crystal	space group	functional	remark	result
Fm-3m ZrN(100) on I41/amd HfSiO4(110)	-	r2SCAN+rVV10 with HSE06 band edges	this method failed a lab check: a barrier's change between two metals on one substrate	n-type SBH 1.86 eV; p-type SBH 5.43 eV
EuSiF6	R-3m	r²SCAN	-	mean Bader basin volume V_Bader of Eu 17.6 Å3; mean Bader basin volume V_Bader of Si 2.3 Å3; mean Bader basin volume V_Bader of F 12.3 Å3
PdGeSbO₆	C2/c, no. 15	r²SCAN	-	average net Bader charge per Pd atom 1.42 e; average net Bader charge per Ge atom 2.53 e; average net Bader charge per Sb atom 3.06 e; average net Bader charge per O atom -1.17 e
Y₃Cu₂Al₇	R3̄m, no. 166	r²SCAN	metallic, and in good metals electrons carry most of the heat	bulk-to-shear modulus ratio 1.32; longitudinal wave velocity 6.58 km s⁻¹; S-wave velocity V_S 4.04 km s⁻¹; average speed of sound 4.46 km s⁻¹; Debye characteristic temperature 504 K; minimum phonon thermal conductivity 1.2 W m⁻¹ K⁻¹